Calculated properties

amorphous Si18B49C6N27 (at.%, 2.467 g/cc) by r2SCAN+rVV10 (remark: a learned potential made the glass) -> specific heat capacity in the harmonic approximation at 500 K 1.25 J g⁻¹ K⁻¹, specific heat capacity in the harmonic approximation at 600 K 1.35 J g⁻¹ K⁻¹
Pd4SiSb (Pnma), (1 1 4) surface plane by DFT-r2SCAN -> surface energy per unit area 1.00 J/m2
BaAg2SnTeS3 (P1) by HSE06 with spin–orbit coupling -> thermoelectric power of the undoped crystal along its lowest-resistivity direction at 900 K 123 uV/K, zero-doping Seebeck coefficient at 900 K in the second most conductive principal direction 45 uV/K, intrinsic thermopower along the third most conductive direction at 600 K -357 uV/K, intrinsic thermopower along the third most conductive direction at 900 K -127 uV/K
C2H3CuN4S (P21/c), electrons as charge carriers by r2SCAN with spin–orbit coupling (remark: The electrons are so heavy that they may hop rather than move in bands, which the calculation assumes) -> thermoelectric power at 900 K and a carrier density of 1e+18 cm⁻³ -826 uV/K, thermoelectric power at 900 K and a carrier density of 1e+19 cm⁻³ -628 uV/K, thermoelectric power at 900 K and a carrier density of 1e+20 cm⁻³ -429 uV/K, thermoelectric power at 900 K and a carrier density of 1e+21 cm⁻³ -228 uV/K
MgAu (111) contact to SrWO4 (001) by r2SCAN+rVV10 with HSE06 band edges (remark: this method failed a lab check: a barrier's change between two metals on one substrate) -> electron injection barrier 0.95 eV, hole injection barrier 5.00 eV
CeAgO(AsO4) (C2/c) by DFT-HSE06 -> calculated direct gap Eg^dir 3.35 eV, calculated band gap with SOC 3.12 eV, calculated smallest direct gap including spin–orbit coupling (SOC) 3.19 eV
Ta4GaGeC2 (P-6m2) by DFT-r2SCAN -> wavelength of the dip in reflectivity 460 nm, reflectance at the dip minimum 44 %
MnGaAl3 (Imma) by DFT-r2SCAN -> net magnetization 0.00 μ_B/atom
Tc2Ru5Ir (Amm2) by DFT-r2SCAN -> Tc 4d contribution to N(EF) in states per eV per Tc atom 0.62, Ru 4d contribution to N(EF) in states per eV per Ru atom 0.67, Ir 5d contribution to N(EF) in states per eV per Ir atom 0.40
orthorhombic beryllium silicon nitride (Pna21), Fe substituting for Be (Fe_Be) by DFT-HSE06 -> donor level (1+/0) above Ev 2.29 eV, donor level (1+/0) below Ec 4.22 eV, acceptor level (0/1−) above Ev 4.97 eV, acceptor level (0/1−) below Ec 1.53 eV, double acceptor level (1−/2−) above Ev 6.17 eV, double acceptor level (1−/2−) below Ec 0.33 eV
ScAu3O6 (P-1) by MACE-MPA-0+D3(BJ) (machine-learned potential) (remark: doubtful) -> volume 13.9 Å³ per atom
Y3ZnAl2 (P4/mmm) by DFT-r2SCAN -> C_abs/V of a small sphere in water (400–700 nm) 13 μm²/μm³, C_abs/V of a small sphere in water (700–1350 nm) 3.1 μm²/μm³
Mg5Ta3N8 (R-3m), (01-12) surface by DFT-r2SCAN -> surface energy per unit area 1.28 J/m2
MoTeSe/WSeS van der Waals heterostructure by r2SCAN+rVV10 with HSE06 band edges (remark: this method failed a lab check: barrier for holes) -> valence band offset ΔEv (positive if lower in MoTeSe) -0.122 eV
FeNi3 (100) deposited on NbP (001) by r2SCAN+rVV10 -> W_sep 4.91 J/m2
Mg3Zn2Al (Fd-3m) by DFT-r2SCAN -> EFG tensor eigenvalue Vzz for Mg -0.80 ×10²¹ V/m², EFG asymmetry (Mg) 0.09, Mg quadrupolar coupling magnitude 3.86 MHz, highest-frequency Mg NQR line 1.16 MHz, EFG tensor eigenvalue Vzz for Zn 1.75 ×10²¹ V/m², EFG asymmetry (Zn) 0.00
Sm2InGe2 (P4/mbm) by DFT-r2SCAN -> plasma energy ħω_p along a 3.2 eV, c-axis plasma frequency 4.0 eV
Ru3Al2Si3 (P-1), vanadium substituting for Ru, 2i Wyckoff site with reduced coordinates (0.04, 0.29, 0.42) by DFT-HSE06 -> triple acceptor level (2−/3−) above Ev 0.27 eV, triple acceptor level (2−/3−) below Ec 0.33 eV
Sc4In2O9 (P-3c1), temperature: 600 K by DFT-r2SCAN -> phonon thermal conductivity 4.7 W/m·K, lattice thermal conductivity without isotope scattering 4.7 W/m·K, κph with boundary scattering for 100 nm grains 3.4 W/m·K, lattice component of thermal diffusivity 1.5 mm²/s, constant-volume volumetric heat capacity ρc_v 3.21 MJ/(m³ K), anharmonic phonon line width in % of frequency (heat-capacity-weighted average) 3.8
La3Mg3PtAu2 (P-62m) by DFT-r2SCAN -> 11 component of the elastic stiffness tensor in Voigt notation 84.2 GPa, 12 component of the elastic stiffness tensor in Voigt notation 47.2 GPa, 13 component of the elastic stiffness tensor in Voigt notation 60.4 GPa, 33 component of the elastic stiffness tensor in Voigt notation 88.9 GPa, 44 component of the elastic stiffness tensor in Voigt notation 28.4 GPa
LaCoPdSi2 (I-4m2) by DFT-r2SCAN -> plasma frequency 3.30 eV, rms Fermi velocity ⟨v_F²⟩^(1/2) 4.32 ×10⁵ m/s, ρλ 20.3 ×10⁻¹⁶ Ω m², smallest intraband plasma frequency 2.82 eV, ωp,max 4.09 eV, best-axis ρλ 13.7 ×10⁻¹⁶ Ω m²
AgAl7 (Fmmm) by DFT-r2SCAN -> ΔHf 0.03 eV per atom
tetraindium triselenide (In4Se3) (Pnnm) by r2SCAN+rVV10 shifted to the HSE06 gap -> calculated blueshift of the absorption onset from the bandgap 0.03 eV, direct absorption edge (α = 10 μm⁻¹) 1.77 eV, α at 589 nm (direct transitions only) 22 per μm, ideal solar cell efficiency η (thickness L = 0.5 μm, direct absorption) 17.3 %
Ba3GeO (Pm-3m) by mTASK (remark: doubtful: the gap is so narrow that the bands may be inverted) -> directional harmonic mean hole mass ⟨1/mh*⟩⁻¹ 0.079 m_e